Calculated properties

ScMnGe (space group P-62m, No. 189)
functional: r²SCAN
unit cell volume (Z = 3): 155.3 Å³

SrCaY2Au4Zn4 (space group C2/m, No. 12)
functional: PET-MAD-S 1.6 (machine-learned potential)
unit cell volume (24 atoms): 527.9 Å³

LuBi2O4Br (space group P4/mmm, No. 123)
functional: DFT-LDA
unit cell volume: 128.7 Å³
number of formula units Z: 1

CdHg3Te4 (space group I-42m, No. 121)
functional: HISS
unit cell volume (16 atoms): 553.0 Å³

Sc4Rh7Si6 (space group Im-3m, No. 229)
functional: r²SCAN
unit cell volume: 512.4 Å³
number of atoms in the cell: 34

Rb2Cd2OSeS (space group P-1, No. 2)
functional: GGA-PBEsol
unit cell volume: 360.0 Å³
number of atoms in the cell: 14

YSc2InN4 (space group I4/mmm, No. 139)
functional: r²SCAN
unit cell volume: 202.5 Å³
number of formula units Z: 2

MgPt6Cu (space group Fm-3m, No. 225)
functional: r²SCAN
unit cell volume: 473.9 Å³
number of formula units Z: 4

ScAgAl (space group Amm2, No. 38)
functional: r²SCAN+rVV10
unit cell volume (6 atoms): 111.6 Å³

CoTi (space group Pm-3m, No. 221)
functional: GGA-PBEsol
unit cell volume (Z = 1): 25.31 Å³

RuCo2Ni (space group P-6m2, No. 187)
functional: GGA-PBEsol
unit cell volume (Z = 1): 45.02 Å³

Si3As2P (space group Amm2)
functional: r²SCAN
unit cell volume: 603.8 Å³
number of formula units Z: 4
volume per atom: 25.16 Å³

NbV3O10 (space group P1, No. 1)
functional: GGA-PBEsol
unit cell volume (Z = 1): 174.9 Å³

SnZrSi2O7 (space group C2, No. 5)
functional: GGA-PBEsol
unit cell volume: 280.8 Å³
number of formula units Z: 2

silicon(IV) oxide (space group P21/c, No. 14)
functional: GGA-PBEsol
unit cell volume: 1181 Å³
number of atoms in the cell: 72
volume per atom: 16.40 Å³

HgSnBi2 (space group Pmmn, No. 59)
functional: GGA-PBEsol
unit cell volume (8 atoms): 229.1 Å³